Calculated properties

With r2SCAN+rVV10, we obtain for ScBa2P2 (Ibam) an imaginary dielectric function ε2 (interband only) at 3 eV of 6.9 and an imaginary dielectric function ε2 (interband only) at 5 eV of 7.5.

Calculations on PbBa4Br10 (Immm) with r2SCAN+rVV10 yield an electric field gradient Vzz at Pb of 2.12 ×10²¹ V/m² and a (Vxx − Vyy)/Vzz at the Pb site of 0.92.